Simulation summary

Within r2SCAN, from the optical spectrum, Ni6MnGe (P4/mmm) is found to have a plasma energy of the free electrons of 4.63 eV.

Within r2SCAN, from the optical spectrum, HgAuPd2 (Fm-3m) is found to have a plasma energy of the free electrons of 5.82 eV.